DFT results

monoclinic Cu2GeHgSe2Te2 (C2), n-type carriers; r2SCAN + spin-orbit coupling (remark: The undoped crystal's own electrons and holes change the coefficient by 10 μV/K or more up to 10¹⁹ per cm³ at 300 K, up to 10¹⁹ at 600 K and up to 10²⁰ at 900 K, and the second set's often at heavier doping and lower temperature too. Those values hang on the overlap, and on giving electrons and holes the same relaxation time. r2SCAN can close a real gap. HSE06 gives these bands a gap of 0.34 eV); S at carrier concentration 1e+18 cm⁻³ and T = 900 K -63 μV K⁻¹; S at carrier concentration 1e+19 cm⁻³ and T = 900 K -74 μV K⁻¹; S at carrier concentration 1e+20 cm⁻³ and T = 900 K -113 μV K⁻¹